DFT results

r2SCAN+rVV10 predicts that rhombohedral GaSn6Te8 (R-3, #148) has a sliding energy barrier of 9.50 meV/Å² and a sliding barrier ΔE_slide (larger value if there are two inequivalent gaps) of 9.50 meV/Å².